Task: estimate the r2SCAN result for Ag2IrMg8 [Immm, orthorhombic].
Answer: silver electric field gradient (EFG) asymmetry parameter 0.98

Q: What does r2SCAN give for Al2AuIr2MnTi2 [P-4m2, tetragonal]?
A: The aluminum electric field gradient (EFG) asymmetry parameter is 0.14, the Al quadrupolar coupling constant CQ (absolute value) is 2.26 MHz and the highest Al NQR frequency is 0.674 MHz.